First-principles data

## SiC (space group P3m1)
PET-MAD-S 1.6 (machine-learned potential) results
volume of the unit cell (Z = 5): 103.5 Å³

## Ba₅As₃ (space group P6₃/mcm)
r²SCAN results
volume of the unit cell: 606.8 Å³
number of formula units Z: 2

## CaPd5AlGa (space group Fmm2)
PBEsol results
volume of the unit cell: 494.6 Å³
number of formula units Z: 4

## zinc-blende CuBr
MACE-MPA-0 (machine-learned potential) results
volume of the unit cell (8 atoms): 189.8 Å³